Ru4FeZr5 [P4/mmm]
functional: DFT-r2SCAN
net magnetization: 0.00 Bohr magnetons per atom

C12H9ClN2O [P-1]
functional: r2SCAN+rVV10
mh* at 9° from [1−11]: 2.2 m0
mh* at 22° from [011]: 7.2 m0
hole effective mass at 17° from the normal to the bc plane: 29 m0

BaLu2O4 [Cmcm]
functional: DFT-r2SCAN
cell volume per atom: 15.0 Å^3/atom

SnAg2GeS4 [Pmn21], conduction electrons
functional: HSE06 + spin-orbit coupling
absolute Seebeck coefficient S(T = 300 K) at doping level N = 1e+18 cm⁻³: -524 μV/K
absolute Seebeck coefficient S(T = 300 K) at doping level N = 1e+19 cm⁻³: -330 μV/K
absolute Seebeck coefficient S(T = 300 K) at doping level N = 1e+20 cm⁻³: -167 μV/K
absolute Seebeck coefficient S(T = 300 K) at doping level N = 1e+21 cm⁻³: -77 μV/K

Li7Rh [Fm-3m]
functional: PBEsol+DMFT
largest long-lived d-shell local moment in the paramagnetic state: 0.038 Bohr magnetons
largest unscreened (instantaneous) d-shell local moment: 0.983 Bohr magnetons
effective mass enhancement: 1.040

GaOF [P41212], free holes
functional: HSE06 + spin-orbit coupling
absolute Seebeck coefficient S(T = 900 K) at doping level N = 1e+18 cm⁻³: 820 μV/K
absolute Seebeck coefficient S(T = 900 K) at doping level N = 1e+19 cm⁻³: 622 μV/K
absolute Seebeck coefficient S(T = 900 K) at doping level N = 1e+20 cm⁻³: 424 μV/K
absolute Seebeck coefficient S(T = 900 K) at doping level N = 1e+21 cm⁻³: 231 μV/K

YPdSi2 [Cmcm]
functional: DFT-r2SCAN
R(450 nm): 46 %
R(550 nm): 51 %
R(633 nm): 52 %
R(650 nm): 52 %

Sb4Se3 [R-3m], -2% uniaxial strain along [1-100]
functional: rev-vdW-DF2
frequency of the lowest Γ-point optical mode (negative values denote imaginary frequencies): 31.21 1/cm

A15 tungsten, +1% uniaxial strain along [110], other dimensions held
functional: DFT-r2SCAN
frequency of the lowest Γ-point optical mode (negative values denote imaginary frequencies): 97.84 1/cm

Ca8SrSb6 [R-3], free holes
functional: r2SCAN + spin-orbit coupling
maximum PF/τ at 300 K: 4.1 ×10¹⁰ W/(m K² s)
maximum PF/τ at 600 K: 10 ×10¹⁰ W/(m K² s)
maximum PF/τ at 900 K: 16 ×10¹⁰ W/(m K² s)

InSbO3 [R3m], at 6 GPa
functional: DFT-HSE06
calculated Eg (direct): 4.832 eV

α-Bi2Rh, (001) surface, 6.2 Å film
functional: DFT-r2SCAN
average nearest-neighbour interatomic distance: 2.768 Å
height difference between the highest and lowest nuclei in the film: 3.946 Å
shortest interatomic contact: 2.759 Å

C12H8AgN5O3 [C2]
functional: HSE06+D3(BJ)
calculated bandgap: 3.33 eV

HfO2 with a largely disordered Cd metal gate, with 7 interfacial O atoms per nm²
functional: DFT-r2SCAN
remark: a learned potential made the glass; this method failed its lab check
effective metal work function: 5.027 eV

NaCe(SO4)2·H2O [P32]
functional: r2SCAN+U
bulk modulus B0: 53 GPa

Ce3CI5 [P-1]
functional: r2SCAN+U shifted to the HSE06 gap
index of refraction at 19° to the b-axis for a wavelength of 589 nm: 2.60
RI at 589 nm (vibration direction 44° from a): 2.87
refractive index at 589 nm at 46° to the c axis: 3.13

BaCsSbF6 [P3], Sb-121 Moessbauer spectrometry
functional: DFT-r2SCAN
antimony isomer shift referenced to InSb: -8.43 mm/s
Sb quadrupole coupling constant: 9.94 mm/s
Vzz(Sb): -22.7 ×10²¹ V/m²
Sb quadrupolar asymmetry parameter ηQ: 0.00

In4HgP4S [R3m]
functional: r2SCAN+rVV10
E_hull: 26 meV atom⁻¹
atomization energy per atom: 3.20 eV per atom
ρ_calc: 5.31 g/cm³
heat of formation with spin-orbit effects included: -0.342 eV per atom

pyroxmangite (MnSiO3) [P-1]
functional: r2SCAN+U
remark: the magnetic order is undecided
max. atomic moment: 4.26 Bohr magnetons
spontaneous magnetization: 0.00 T
E(lowest non-FM order) − E(FM): -7 meV per magnetic atom

CuCd2P2O8 [P-1], (001) surface, 6.5 Å film
functional: DFT-HSE06
net magnetization: 0.08 Bohr magnetons per atom

InGeO3 [P-31m]
functional: Boltzmann equation in r2SCAN
ratio of coherence conductivity κc to total lattice thermal conductivity κL at 300 K (BTE with the r2SCAN functional): 1.15 %
ratio of maximum to minimum directional lattice thermal conductivity at 300 K from the Boltzmann transport equation with the r2SCAN functional: 1.35
minimum over directions of the lattice thermal conductivity κl at 300 K from r2SCAN Boltzmann transport: 16.73 W m⁻¹ K⁻¹
r2SCAN Boltzmann-equation mean phonon linewidth relative to frequency at 300 K: 1.17 %
isotropic average of the lattice thermal conductivity tensor at 300 K (Boltzmann transport, r2SCAN meta-GGA): 20.62 W m⁻¹ K⁻¹

UYbBa2O6 [P-1]
functional: r2SCAN+U
per-atom electron population of the occupied Ba(5p) states: 5.9
mean energy of the filled barium 5p states measured from the valence band edge: -12.01 eV
per-atom electron population of the occupied Yb(5d) states: 1.2
mean energy of the filled ytterbium 5d states measured from the valence band edge: -3.45 eV
per-atom electron population of the occupied Yb(4f) states: 13
mean energy of the filled ytterbium 4f states measured from the valence band edge: -2.01 eV

tetragonal YC2 [I4/mmm]
functional: DFT-PBEsol
net magnetization: 0.00 Bohr magnetons per atom

V3K3O8 [P-3m1]
functional: r2SCAN+U and HSE06
highest polar longitudinal optical phonon frequency: 1011 1/cm

CrB-type tantalum monoboride, free holes
functional: HSE06 + spin-orbit coupling
absolute Seebeck coefficient S(T = 600 K) at doping level N = 1e+18 cm⁻³: -24 μV/K
absolute Seebeck coefficient S(T = 600 K) at doping level N = 1e+19 cm⁻³: -24 μV/K
absolute Seebeck coefficient S(T = 600 K) at doping level N = 1e+20 cm⁻³: -24 μV/K
absolute Seebeck coefficient S(T = 600 K) at doping level N = 1e+21 cm⁻³: -23 μV/K

GaI2Cl [P-1]
functional: r2SCAN+rVV10
effective mass mn* for electrons 6° away from [011]: 0.62 m0
effective mass mn* for electrons 18° away from [01−1]: 1.6 m0
CB effective mass me* at 18° from the a* direction: 2.9 m0

RhHf3 [Cmcm]
functional: DFT-r2SCAN
root-mean-square Fermi speed ⟨v_F²⟩^(1/2): 2.21 10⁵ m/s
plasma frequency ωp along a: 3.26 eV
plasma frequency for light polarized along b: 2.47 eV
plasma frequency along the c axis: 2.57 eV

NpInLiCl6 [P-31c]
functional: r2SCAN+U
Np spin moment magnitude (with SOC): 2.74 Bohr magnetons
total spin moment M_spin with spin–orbit coupling (SOC): 2.87 μB per formula unit

Rh4MgSc [F-43m]
functional: DFT-r2SCAN
per-atom electron population of the occupied Sc(3d) states: 1.7
occupied Sc 3d band center relative to the Fermi level: -2.22 eV
per-atom electron population of the occupied Rh(4d) states: 8.4
occupied Rh 4d band center relative to the Fermi level: -2.68 eV

Al3InPSb3 [R3m], -2% uniaxial strain along [11-20]
functional: PET-OMAD-S+D3(BJ) (machine-learned potential)
frequency of the lowest Γ-point optical mode (negative values denote imaginary frequencies): 36.41 1/cm

Ru3MnSi4 [Im-3m]
functional: DFT-r2SCAN
G: 108 GPa
Young's modulus: 286 GPa

Au4Hf [I4/m]
functional: DFT-r2SCAN
ρ_calc: 18.01 g/cm³
atomization energy per atom: 4.43 eV per atom
density of states at the Fermi level: 0.231 per eV per atom